Simulation summary

| Formula | Symmetry | Method | Result |
|---|---|---|---|
| CaCl8SrZn2 | I-4, tetragonal | r²SCAN | unit cell volume 585.5 Å³; number of formula units Z 2 |
| GaSc3Se4Te2 | C2, monoclinic | BEEF-vdW | volume of the unit cell 551.9 Å³; number of formula units Z 2 |
| GeMg4N8SiSn2 | P1, triclinic | PET-OMat-S+D3(BJ) (machine-learned potential) | unit cell volume (16 atoms) 200.9 Å³; volume per atom 12.55 Å³ |
| Ba3CuSn3 | C2/m, monoclinic | r²SCAN | cell volume (Z = 4) 995.7 Å³ |
| Br4O4Pb4Si | P2_1/c, monoclinic | r2SCAN+rVV10 | unit cell volume 1213 Å³; number of atoms in the cell 52 |
| Bi4CdPb2Zn | I-4, tetragonal | HSE | conventional cell volume (16 atoms) 606.8 Å³; volume per atom 37.92 Å³ |
| CaCd2P2 | P-3m1, trigonal | MACE-MPA-0 (machine-learned potential) | unit cell volume (5 atoms) 115.0 Å³ |
| AlAs2Ga | Pmc2_1, orthorhombic | GGA-PBEsol | volume of the conventional unit cell 182.6 Å³; number of formula units Z 2 |
| Ba7Pt3Sr | Cm, monoclinic | r2SCAN+rVV10 | cell volume V 1046 Å³; number of formula units Z 2 |
| CoAuCu | P3m1 | MACE-MPA-0 (machine-learned potential) | unit-cell volume (3 atoms) 42.13 Å³ |
| CoNi3GeSi3 | Pm | MACE-MPA-0 (machine-learned potential) | volume of the unit cell 98.68 Å³; number of formula units Z 1 |
| CsKSeTe | P3m1, trigonal | HSE | unit-cell volume 181.2 Å³; number of atoms in the cell 4 |
| orthorhombic SSn | Pnma, orthorhombic | r²SCAN | unit cell volume (Z = 4) 204.1 Å³ |
| Br3ClO2Os2 | C2, monoclinic | DFT-LDA | volume of the unit cell 297.8 Å³; number of formula units Z 2 |
| Mg2Rh | Pnma, orthorhombic | r²SCAN | volume of the unit cell 197.4 Å³; number of formula units Z 4 |
| RbNaCdTe2 | I-4m2 | HSE | cell volume 354.9 Å³; number of atoms in the cell 10 |
| CaP2PdZn | I-4m2, tetragonal | r²SCAN | unit cell volume (10 atoms) 170.9 Å³ |
| Al2C2La3Ti3 | Fmmm, orthorhombic | HSE | unit cell volume (Z = 4) 830.2 Å³ |
| Fe5Ge | P-3m1 | r²SCAN | volume of the unit cell 71.82 Å³; number of atoms in the cell 6 |
| Cs2AgAuCd2Se4 | C2/m | r²SCAN | conventional cell volume 628.8 Å³; number of formula units Z 2 |
| C6N6Na2Pt | P-31m, trigonal | r²SCAN | cell volume 252.0 Å³; number of atoms in the cell 15; volume per atom 16.80 Å³ |
| HfS6Se2Zr3 | R-3m, rhombohedral | HSE | volume of the unit cell (hexagonal axes) 870.6 Å³; number of formula units Z 3; volume per atom 24.18 Å³ |
| GeS2Se2Sn | Pm, monoclinic | r2SCAN+rVV10 | volume of the unit cell (6 atoms) 138.3 Å³; volume per atom 23.05 Å³ |
| Ge4Hf3Si4V | C222, orthorhombic | SevenNet-0 (machine-learned potential) | unit cell volume (24 atoms) 387.3 Å³ |